First-principles data

We ran anisotropic Eliashberg theory in PBEsol, with spin-orbit coupling on BaLa$_{3}$Bi$_{4}$ (Pm$\bar{3}$m, #221) and found that its superconducting temperature by anisotropic Eliashberg theory, with spin-orbit coupling is 0.0 K.